Computed values

We ran hybrid DFT (HSE06) on Ta4NbVC3 (space group P3m1) and found that its unit cell volume is 119.4 Å³ and its number of atoms in the cell is 9.